Crystal & Symmetry & System & Method & Mean of the two principal surface stresses (tension positive) [N/m] \\
\hline
AgAsSe$_2$ & R$\bar{3}$m, No. 166 & (11$\bar{2}$0) slab, top layer AgAsSe$_2$, then AgAsSe$_2$ & r2SCAN & 0.0 \\